tetragonal MoNa3O4 [I-42m, No. 121], with the lattice vectors of Na3CrO4; HSE; calculated band gap 1.8 eV
tetragonal ZnLiCsS2 [I-4m2, No. 119]; PBE0; calculated band gap 4.4 eV
monoclinic IrLa4SeS2 [P2/m, No. 10], ε_[001] = +1.2%, uniaxial; r²SCAN; calculated band gap 0.0 eV
RbMgInO3 [Cmcm]; r²SCAN; calculated band gap 2.6 eV